compound & symmetry & system & method & remark & result \\
\hline
Sc6SiS5 & C2/m & - & r²SCAN & - & principal component of the electric field gradient at the silicon site 0.12 ×10²¹ V/m²; EFG asymmetry parameter η at the Si site 0.70 \\
manganese metavanadate (MnV2O6) & C2/c & - & r²SCAN+U & - & average on-site force constant of Mn 134 N/m; average on-site force constant of V 747 N/m; average on-site force constant of O 243 N/m \\
DyCrTeO6 & P-31c & at T = 600 K & r²SCAN+U & - & Λ_median of heat-carrying phonons 22 nm; median velocity of the phonons responsible for heat conduction 2.9 km/s; median relaxation time of heat-carrying phonons 7.4 ps \\
La8Zn7GeC8 & Cm & - & r²SCAN & - & shear modulus μ 27 GPa; Young's modulus 71 GPa \\
Sc2HfAu2 & P-3m1 & - & r²SCAN & - & c-axis resistivity scaling figure of merit (ρ0λ) 31.14 10⁻¹⁶ Ω m² \\
LaScCu2 & P4/mmm & - & PET-OMat-S (machine-learned potential) & - & incompressibility 66 GPa \\
Pd2AgS & P21/c & - & r²SCAN & - & mean net atomic charge of Pd from Bader analysis 0.13 e; mean net atomic charge of Ag from Bader analysis 0.10 e; mean net atomic charge of S from Bader analysis -0.36 e \\
Sr2ScIr4Ge3 & P-4m2 & - & r²SCAN & - & principal component of the electric field gradient at the strontium site 2.01 ×10²¹ V/m²; EFG asymmetry parameter η at the Sr site 0.77; Sr NQCC (absolute value) 14.9 MHz; Sr NQR frequency ν_NQR (highest line) 2.35 MHz; principal component of the electric field gradient at the scandium site 1.65 ×10²¹ V/m²; EFG asymmetry parameter η at the Sc site 0.00 \\
ZrNbSi2 & Pmc21 & - & r²SCAN & - & Nb NQCC (absolute value) 27.8 MHz; Nb NQR frequency ν_NQR (highest line) 4.56 MHz \\
Au(110) covered by Hf5Al3N(10-11), lattice match 3 & - & - & r²SCAN+rVV10 & - & interfacial work of separation 3.80 J m-2; minimum atom–atom distance between film and substrate 2.50 angstrom; CPD -1.10 eV \\
cubic cesium potassium antimonide & - & O atom occupying a Sb lattice site, Δμ at the growth limit of lowest defect ΔHf & r²SCAN+rVV10 with HSE06 band edges & - & energy of formation for net charge +1 with the electron chemical potential at the VBM 0.84 eV; energy of formation for net charge 0 with the electron chemical potential at the VBM 1.74 eV; energy of formation for net charge -1 with the electron chemical potential at the VBM 3.56 eV \\
MnF2(100)/trigonal SiO2(10-11), lattice match 2 & - & - & r²SCAN+rVV10 with HSE06 band edges & - & valence-band edge of MnF2 above that of SiO2 2.31 eV; conduction-band edge of MnF2 above that of SiO2 -0.741 eV \\
V4N & Pm-3m & +0.5% biaxial strain in the (110) plane & LDA & - & electronic DOS in a window of about ±0.2 eV centered on the Fermi energy 1.201 states/eV per atom; E_strained − E_unstrained -0.025 meV atom⁻¹; mean in-plane stress σ∥ (positive = tensile) -0.159 GPa \\
Zr6Ru7Ga16 & Fm-3m & - & r²SCAN & - & unscreened Drude plasma frequency ħω_p 2.35 eV; lowest plasmon energy 17.91 eV; plasmonic quality factor −ε1/ε2 at 633 nm 0.22; opaque-surface solar absorptance α_sol 40 %; T_vis of a 10 nm film 29 %; mean imaginary part of the interband dielectric function from 800 to 2500 nm 56 \\
InGa4AlSb6 & P3m1 & uniaxial strain ∥ [11-20]: -1.5% & SOGGA & - & wavenumber of the lowest-lying optical phonon at the Brillouin zone centre (negative if imaginary) 24.56 cm⁻¹ \\
Mg(ClO3)2·2H2O & P21/c & - & r²SCAN+rVV10 & - & elastic constant C46 -3.9 GPa \\
In2S5 & Cc & - & r²SCAN+rVV10 and r²SCAN & - & elastic constant C11 62.1 GPa; elastic constant C12 15.2 GPa; elastic constant C13 23.9 GPa; elastic constant C22 43.8 GPa; elastic constant C23 25.5 GPa; elastic constant C33 42.9 GPa \\
Pt3Cu2Ge & Cmmm & fixed Ni3Cu2Ge cell & PBEsol & - & wavenumber of the lowest-lying optical phonon at the Brillouin zone centre (negative if imaginary) 109.3 cm⁻¹ \\
Ba3(CO3)Cl4 & Pnma & - & r²SCAN & - & K/G 2.20; speed of longitudinal sound waves 3.71 km/s; shear sound velocity 1.98 km/s; Debye-averaged speed of sound 2.21 km/s; θ_Debye 232 K; theoretical minimum κL 0.53 W m⁻¹ K⁻¹ \\
Y2Ir2In & Immm & - & r²SCAN & - & wavenumber of the lowest-lying optical phonon at the Brillouin zone centre (negative if imaginary) 81.41 cm⁻¹ \\
LaZnPO & P4/nmm & O on P's site & DD-RSH-CAM & - & (1+/1−) thermodynamic transition level above the valence band edge 1.38 eV; (1+/1−) thermodynamic transition level below the conduction band edge 0.36 eV \\
Ca3Zn2Al4 & C2/m & - & r²SCAN & - & shear modulus μ 42.4 GPa; Young's modulus 99.8 GPa; Poisson's ratio ν 0.18; crystallographic density Dx 3.01 g cm⁻³; B 49.7 GPa; A^U 0.38 \\
C6H5Cl2NaO4S & P21/c & vacant Cl site, 4e site (0.42, 0.69, 0.92), in equilibrium with the decomposition products of the host & r²SCAN+rVV10 with HSE06 band edges & further charges may be stable & formation energy ΔEf with the Fermi level at the center of the bandgap 2.17 eV \\
In2AlAs3 & I-4m2 & neutral vacant In site, In-rich conditions & r²SCAN+rVV10 & ends as As on In's site beside a vacancy of As & formation energy before geometry optimization 4.22 eV; ΔM_tot 1 μ_B \\